Computed values

When NiPd6In [Fm-3m] is calculated with r2SCAN, the unit cell volume (32 atoms) is 481.0 Å³.